MgAl (space group Pm-3m) was studied in MEAM (force field), where its volume of the conventional unit cell equals 39.77 Å³ and its number of atoms in the cell equals 2.

Within GGA-PBE, hexagonal BaVS3 (space group P63/mmc) is found to have a unit cell volume of 223.5 Å³, a number of atoms in the cell of 10 and a volume per atom of 22.35 Å³.

tetragonal MoPt2Cu (space group P4/mmm, tetragonal) was studied in EAM (force field), where its unit-cell volume (Z = 1) equals 57.28 Å³ and its volume per atom equals 14.32 Å³.

Within GGA-PBEsol, trigonal NaCuCdS2 (space group P3m1, trigonal) is found to have a cell volume V of 98.10 Å³ and a number of atoms in the cell of 5.

Within SevenNet-l3i5 (machine-learned potential), orthorhombic MgAl2HfO6 (space group Imm2, orthorhombic) is found to have a volume of the conventional unit cell of 194.6 Å³ and a number of atoms in the cell of 20.

Within r2SCAN+D4, monoclinic Ga2Se5 (space group P21, monoclinic) is found to have a unit cell volume of 397.9 Å³ and a number of formula units Z of 2.

orthorhombic Sr2CuAuIn4 (space group Amm2, orthorhombic) was studied in WC, where its cell volume (16 atoms) equals 389.9 Å³.

tetragonal Y3Ru2Cd (space group P4/mmm, tetragonal) was studied in GGA-PBEsol, where its unit cell volume (Z = 1) equals 125.8 Å³ and its volume per atom equals 20.97 Å³.